Formula	Space group	Case	Functional	Remark	Result
Cu3Ga3Al	P3m1	-	r2SCAN meta-GGA	-	density 6.74 g/cm³; cohesive energy 3.49 eV/atom; states at Fermi level 0.275 per eV per atom
ordered ScSe0.5S0.5(01-12) surface	R3m	Se-terminated, with Sc beneath and, on the other side, Sc-terminated, with S, Sc and Se beneath	r2SCAN meta-GGA	-	mean surface energy 0.93 J/m²; mean tensile surface stress averaged over directions 0.5 N/m
BeMg4SSe4	R3m	-	r2SCAN meta-GGA	-	formation energy -1.34 eV per atom
RbNaZn2P2	P-3m1	Mg on Na's site	HSE06 hybrid DFT	further charges may be stable	transition level above valence band (+1/0) 1.59 eV; transition level below conduction band (+1/0) 0.02 eV
YFeCo	Imma	-	r2SCAN meta-GGA	-	volume 16.1 Å³ per atom
film of tetragonal TiAlN2(001) [rock salt (100)] on cubic indium antimonide (100)	-	-	r2SCAN+rVV10	this method failed a lab check: work of separation	work of separation 1.16 J/m²
TaSi2	P3112	Bi substituting for Ta, 1 in 9	MACE-MPA-0 (machine-learned potential)	-	substitution energy 5.84 eV
Sr2Zn3In	Cm	-	r2SCAN meta-GGA	-	wavelength (dip in reflectance) 420 nm; reflectance (dip in reflectance) 46 %
Ca2Cu4GeSb3	P-4m2	-	r2SCAN meta-GGA	-	reflectance (450 nm) 44 %; reflectance (550 nm) 39 %; reflectance (633 nm) 40 %; reflectance (650 nm) 42 %
CrIr5	Cmmm	-	r2SCAN meta-GGA	metallic, and in good metals electrons carry most of the heat	bulk over shear modulus 1.48; longitudinal sound speed 5.56 km/s; transverse sound speed 3.31 km/s; mean sound speed 3.67 km/s; Debye temperature 454 K; minimum lattice thermal conductivity 1.2 W/(m K)
Sr4Zn3F14	P-62m	mobile electrons	r2SCAN+SOC	-	Seebeck coefficient at 600 K (doping 1e+18 per cm³) -513 μV/K; Seebeck coefficient at 600 K (doping 1e+19 per cm³) -316 μV/K; Seebeck coefficient at 600 K (doping 1e+20 per cm³) -138 μV/K
LiMg6GaO8	P4/mmm	-	r2SCAN meta-GGA	-	energy of the cheapest swap of two unlike atoms -1.17 eV
C4H12N2O8P2Zn2	P-1	-	HSE06 hybrid DFT	-	calculated band gap 6.17 eV
AuSn4Te5	I4/mmm	-	r2SCAN+rVV10	-	formation energy -0.18 eV per atom
copper(111) on bismuth oxide (010)	-	-	r2SCAN+rVV10	this method failed a lab check: a work of adhesion's change between two substrates	work of separation 0.73 J/m²; work of adhesion (at most twice the metal's surface energy) 0.73 J/m²; contact angle 127 degrees
BaNb3S6	P-62m	-	r2SCAN meta-GGA	-	formation energy -1.62 eV per atom